Computed values

At the HSE06+D3 level, InAl₃Sb₄ (Pmn2₁) shows a net magnetic moment μ of 0.0 μB per atom.
At the r2SCAN level, MgVO₃ (Cmcm) (remark: the magnetic order is undecided) shows a net magnetic moment μ of 0.2 μB per atom.
At the r2SCAN+rVV10 level, Cs₃Pu₂Br₉ (P3̄m1) shows a net magnetic moment μ of 0.0 μB per atom.
At the r2SCAN+U level, Cu₂FeAsO₆ (P1) shows a net magnetic moment μ of 0.0 μB per atom.
At the r2SCAN+U level, Zr₂MoO₆ (P1̄) shows a net magnetic moment μ of 0.2 μB per atom.
At the PBEsol+SOC level, MnCoNi₄ (Pmm2) (P = 20 GPa) shows a net magnetic moment μ of 1.0 μB per atom.
According to r2SCAN, TlBe₂PuF₈ (R3̄) has a net magnetic moment μ of 0.4 μB per atom.
At the r2SCAN+U+rVV10 level, CuCoBrCl3 (P1) shows a net magnetic moment μ of 0.7 μB per atom.